DFT results

Zr2MnPd9 in P4/mmm by r2SCAN => zirconium electric field gradient (V<sub>zz</sub>) -0.10 ×10²¹ V/m², asymmetry parameter η of the Zr EFG tensor 0.00, magnitude of the Zr quadrupole coupling constant 0.420 MHz, maximum zirconium nuclear quadrupole resonance (NQR) frequency 0.126 MHz, manganese electric field gradient (V<sub>zz</sub>) 0.48 ×10²¹ V/m², asymmetry parameter η of the Mn EFG tensor 0.00
Ta-In compound Ta<sub>3</sub>In in P4/mmm by optB88-vdW => volume 19.0 Å³/atom